[r2SCAN+rVV10] monoclinic InMg2AgSe4(001) (Cm): surface energy = 0.53 J/m²
[r2SCAN with HSE06 band edges] double perovskite ScCa2SbO6, Li(Ca) (remark: further charges may be stable): zero phonon line (electron capture at charge 0) = 4.64 eV, relaxation energy (electron capture at charge 0) = 1.17 eV, mean phonon energy (electron capture at charge 0) = 56 meV, lower bound on the Huang Rhys factor (electron capture at charge 0) = 20.9, classical barrier to nonradiative capture (electron capture at charge 0) = 2.57 eV, emission peak if radiative (electron capture at charge 0) = 3.47 eV
[r2SCAN+U] trirutile VTa2O6: largest spin moment within a sphere = 2.15 μB, best other order less best altermagnet = -6.8 meV per magnetic atom
[r2SCAN] orthorhombic NbTi2P (Cmcm): states at the Fermi level per eV per atom of its element (Ti 3d) = 0.85, states at the Fermi level per eV per atom of its element (Nb 4d) = 0.53, states at the Fermi level per eV per atom of its element (P 3p) = 0.039
[r2SCAN+U] orthorhombic Fe4O5 (Cmcm): net magnetic moment = 0.00 μB per atom
[r2SCAN] hexagonal Y4GeN3 (P6_3/mmc): colour CIELAB (L*) = 67, colour CIELAB (a*) = 6, colour CIELAB (b*) = 11, colour CIELAB (C*) = 13
[r2SCAN] In3GaAl2P6 (Pm), neutral P vacancy (site 6 of 6), 24-atom cell, from the pure elements: formation energy = 3.90 eV
[vdW-DF-cx] rhombohedral ZnSn3S4 (R-3m): density of states within about 0.2 eV of the Fermi level = 0.075 states/eV per atom
[HSE06 + spin-orbit coupling] germanium/In0.1875Ga0.8125As0.6875Sb0.3125 heterojunction, (110) orientation, at the in-plane lattice constant of GaAs0.8125Sb0.1875 (remark: this method failed a lab check: barrier for electrons): electron barrier from the first layer into the second = 0.118 eV
[r2SCAN] Rb3IO5 (Cmcm): energy above hull = 0.0 meV/atom, cohesive energy = 3.20 eV/atom, density = 4.40 g/cm³, formation energy with spin-orbit coupling = -1.228 eV/atom
[r2SCAN+rVV10] orthorhombic Mg3O2Se (Imm2): volume = 14.7 Å³ per atom
[HSE06] orthorhombic VBiCaO5(010) (Pbca), outermost layer Bi, subsurface O, from the bulk band edges: surface electron affinity = 1.76 eV
[PBEsol] rhombohedral Zn3Hg3CdTe7 (R3m), biaxially strained by +1.2% in the (0001) plane: calculated band gap = 0.00 eV
[r2SCAN] SrIrSn2 (Cmcm): states at the Fermi level per eV per atom of its element (Sr 4d) = 0.31, states at the Fermi level per eV per atom of its element (Ir 5d) = 0.50, states at the Fermi level per eV per atom of its element (Sn 5s) = 0.073, states at the Fermi level per eV per atom of its element (Sn 5p) = 0.33
[r2SCAN] crystalline Ti3Pt on a-Al2O3, with 2 O/nm² at the interface (remark: a learned potential made the glass; this method failed its lab check): effective work function = 3.806 eV
[r2SCAN+rVV10] tetragonal Bi2RhLa (P4/nmm): resistivity times mean free path along worst axis = 32.2 ×10⁻¹⁶ Ω m², spin polarisation of current = 16 %